First-principles data

Sr2PtGa (space group Amm2)
functional: rev-vdW-DF2
conventional cell volume: 227.5 Å³
number of formula units Z: 2

TaW$_2$Mo$_2$ (space group C2/m)
functional: r²SCAN
cell volume V (10 atoms): 162.1 Å³

V$_2$O$_3$F$_3$ (space group P1)
functional: r2SCAN+U
unit-cell volume (Z = 2): 200.5 Å³

TiNH (space group F-43m)
functional: HSE06
volume of the conventional unit cell: 99.65 Å³
number of formula units Z: 4

Ca$_5$Ag (space group C2/m)
functional: PET-MAD-S 1.6 (machine-learned potential)
conventional cell volume: 443.1 Å³
number of formula units Z: 2

Na$_4$SSe (space group P4/mmm)
functional: r²SCAN
unit-cell volume: 146.0 Å³
number of formula units Z: 1

W$_4$SSe$_7$ (space group Pm)
functional: PBE+D3(BJ)
volume of the conventional unit cell: 234.8 Å³
number of formula units Z: 1

NiAg (space group P-6m2)
functional: r²SCAN
unit-cell volume (2 atoms): 27.84 Å³
volume per atom: 13.92 Å³